We ran PBEsol on rhombohedral ordered Mg3As0.5P1.5 [No. 166] and found that its cell volume V (hexagonal axes, 30 atoms) is 656.2 Å³.

We ran PET-OMat-S (machine-learned potential) on InGa3P3Sb [P3m1] and found that its unit cell volume is 195.5 Å³, its number of atoms in the cell is 8 and its volume per atom is 24.44 Å³.

We ran PET-MAD-S 1.6 (machine-learned potential) on tetragonal AgIn5 [No. 140] and found that its unit cell volume is 593.9 Å³ and its number of formula units Z is 4.

We ran r²SCAN on tetragonal Cu2GaAsSe4 [No. 121] and found that its cell volume (Z = 2) is 369.2 Å³.

We ran PBEsol on hexagonal BaSi2 [No. 191] and found that its volume of the unit cell (Z = 1) is 72.52 Å³ and its volume per atom is 24.17 Å³.

When trigonal In4Te2SeS [No. 156] is calculated with PBE+D3(BJ), the volume of the conventional unit cell (8 atoms) is 251.4 Å³.

When orthorhombic LaCo2 [No. 63] is calculated with PBE, the cell volume is 397.0 Å³, the number of formula units Z is 8 and the volume per atom is 16.54 Å³.

When triclinic Ba4GeBr4 [No. 2] is calculated with PBEsol, the conventional cell volume is 378.7 Å³ and the number of formula units Z is 1.

When orthorhombic Ag2ZnTiS2Te2 [No. 42] is calculated with r²SCAN, the volume of the unit cell (Z = 4) is 828.0 Å³.

We ran r²SCAN on orthorhombic HF [No. 36] and found that its unit cell volume is 69.12 Å³, its number of formula units Z is 4 and its volume per atom is 8.640 Å³.

We ran PBEsol on tetragonal LaCoAl6 [No. 123] and found that its volume of the unit cell (8 atoms) is 145.9 Å³ and its volume per atom is 18.24 Å³.

When tetragonal Pd8Al2Se [No. 123] is calculated with r²SCAN, the volume of the unit cell is 167.5 Å³, the number of formula units Z is 1 and the volume per atom is 15.23 Å³.

We ran PBEsol on tetragonal WSi2C3 [No. 119] and found that its volume of the conventional unit cell is 134.6 Å³ and its number of atoms in the cell is 12.

When tetragonal HfFeSi [No. 129] is calculated with GAM (remark: doubtful: it relaxed to a cell whose proportions differ from the given one's by over 8%), the unit cell volume (Z = 2) is 85.37 Å³.

When orthorhombic RuOs2B6 [No. 59] is calculated with r²SCAN, the volume of the unit cell (Z = 2) is 163.6 Å³ and the volume per atom is 9.090 Å³.

We ran MS2 on tetragonal Ca2HFBr2 [No. 115] and found that its cell volume V is 123.2 Å³ and its number of atoms in the cell is 6.

We ran LDA on hexagonal MoSiC2 [No. 186] and found that its cell volume V is 90.19 Å³ and its number of atoms in the cell is 8.

We ran optB86b-vdW on cubic Y3GaN [No. 221] and found that its cell volume V (Z = 1) is 104.8 Å³ and its volume per atom is 20.95 Å³.

We ran PBEsol on tetragonal Fe5Ga2Ge [No. 139] and found that its unit cell volume is 182.4 Å³ and its number of atoms in the cell is 16.

We ran r²SCAN on trigonal Rh4NiCu [No. 156] and found that its cell volume V is 79.06 Å³, its number of atoms in the cell is 6 and its volume per atom is 13.18 Å³.

We ran AM05 on orthorhombic MgInF5 [No. 71] and found that its unit cell volume is 197.7 Å³ and its number of formula units Z is 2.

We ran PBEsol on monoclinic BaSrZrS4 [No. 11] and found that its conventional cell volume (14 atoms) is 392.4 Å³.

We ran WC on tetragonal Na4MgAg [No. 97] and found that its volume of the unit cell (12 atoms) is 346.9 Å³.

When monoclinic GaAl3N3As [No. 8] is calculated with PET-MAD-S 1.6 (machine-learned potential), the unit cell volume (Z = 2) is 211.7 Å³.